DFT results

Sc3ZnO [Pm-3m]
functional: r2SCAN meta-GGA
unit-cell volume (Z = 1): 82.10 Å³

monoclinic Ni<sub>7</sub>Pt<sub>5</sub> [#3]
functional: r2SCAN meta-GGA
unit-cell volume: 154.4 Å³
number of atoms in the cell: 12

orthorhombic RuAu [#70]
functional: HSE06 hybrid DFT
unit-cell volume (Z = 8): 241.3 Å³

tetragonal LiAgIn<sub>2</sub>S<sub>4</sub> [#82]
functional: HSE12s
unit-cell volume (16 atoms): 380.3 Å³
volume per atom: 23.77 Å³